First-principles data

Calculations on TbFeSi in P4/nmm, No. 129 with r2SCAN meta-GGA (remark: 4f moments left out) yield a net moment of 0.00 μB/formula unit.

With r2SCAN meta-GGA, we obtain for KNaLiBaInTe3 in P3m1 a total spin moment of 0.00 μB/formula unit.

Calculations on Ag2NiGe2O6 in Fdd2 with PBE+U (remark: another spin order may be lower) yield a total spin moment per formula unit of 2.00 μB.

With r2SCAN+rVV10, we obtain for RbNbCl6 in C2/c, No. 15 a net moment of 0.00 μB/formula unit.

Calculations on CeAu2Cd in Fm-3m, No. 225 with r2SCAN meta-GGA yield a net magnetic moment of 0.83 μB/formula unit.

Calculations on NdZnGa3 in I4mm, No. 107 with r2SCAN meta-GGA (remark: 4f moments left out) yield a net magnetic moment of 0.00 μB/formula unit.

With r2SCAN meta-GGA, we obtain for Na3TaSe4 in I-43m, No. 217 a total spin moment of 0.00 μB/formula unit.

Calculations on La2W3O12 in C2/c with HSE06 hybrid DFT yield a net magnetic moment of 0.00 μB per formula unit.

Calculations on CuInSn2O6 in Pmm2 with HSE03 yield a total magnetic moment per formula unit of 0.07 μB.

Calculations on MgSiF6 in Fm-3m, No. 225 with r2SCAN0 yield a net moment of 0.00 μB per formula unit.

Calculations on AsCl5 in Pmmn, No. 59 with rev-vdW-DF2 yield a magnetic moment of 0.00 μB/formula unit.

With WC, we obtain for Fe2Co5Pt3 in P3m1, No. 156 (remark: another spin order may be lower) a total spin moment of 14.24 μB/formula unit.

With DFT (PBEsol), we obtain for Ba3V2O3S4 in P63, No. 173 a net moment of 1.80 μB/formula unit.

With r2SCAN+U, we obtain for RbFeTeO6 in P312, No. 149 a net magnetic moment of 3.00 μB per formula unit.

With r2SCAN meta-GGA, we obtain for ZrRuSi3 in I4mm, No. 107 a total magnetic moment of 0.00 μB/formula unit.

Calculations on YC in Cmc21 with r2SCAN+rVV10 yield a net moment per formula unit of 0.00 μB.

With r2SCAN meta-GGA, we obtain for BaAg2O2 in I41/amd, No. 141 a magnetic moment per formula unit of 0.00 μB.

Calculations on La5Ni11 in R3m, No. 160 with r2SCAN meta-GGA yield a total magnetic moment of 0.00 μB/formula unit.

With PBE+U, we obtain for Hg2Cr2OF6 in I41/amd, No. 141 a net moment per formula unit of 0.00 μB.

With r2SCAN meta-GGA, we obtain for NaPt4S8 in R-3m, No. 166 a net moment of 0.00 μB/formula unit.

With DFT (PBEsol), we obtain for Ta3FeCo7Sn in R3m, No. 160 (remark: another spin order may be lower) a magnetic moment per formula unit of 4.40 μB.

With DFT (PBEsol), we obtain for Co2AlSi in P4/mmm, No. 123 a net moment of 1.11 μB/formula unit.

With r2SCAN meta-GGA, we obtain for MnPtAs in F-43m, No. 216 a magnetic moment per formula unit of 4.12 μB.

Calculations on Li2MgGa in F-43m, No. 216 with r2SCAN meta-GGA yield a total spin moment of 0.00 μB/formula unit.

Calculations on As2TeSe2 in C2, No. 5 with r2SCAN meta-GGA yield a magnetic moment of 0.00 μB per formula unit.

With HSE06 hybrid DFT, we obtain for BaSn(PO4)2 in C2/m a magnetic moment per formula unit of 0.00 μB.

Calculations on La2CoC in Immm, No. 71 with r2SCAN+rVV10 yield a magnetic moment of 0.00 μB/formula unit.

With r2SCAN meta-GGA, we obtain for La3SbTe3 in C2, No. 5 a magnetic moment of 0.00 μB per formula unit.

Calculations on RuSb3 in Im-3 with r2SCAN meta-GGA (remark: the magnetic order is undecided) yield a magnetic moment per formula unit of 0.10 μB.

Calculations on PuTcF7 in P21, No. 4 with r2SCAN meta-GGA yield a magnetic moment of 2.00 μB/formula unit.

Calculations on BiBrF2 in C2/m, No. 12 with optB86b-vdW yield a total spin moment per formula unit of 0.00 μB.

Calculations on GeSiCl in P-3m1, No. 164 with r2SCAN+rVV10 yield a total spin moment of 0.00 μB per formula unit.